DFT results

tetragonal Cs7Ca2H11 in I4/mmm, no. 139 / an estimate of Ce³⁺'s light (r2SCAN+U ΔSCF and a learned potential's force constants) / estimated Stokes shift of the Ce³⁺ emission 0.24 eV / estimated bandwidth of each component of the Ce³⁺ emission doublet at 300 K 277 meV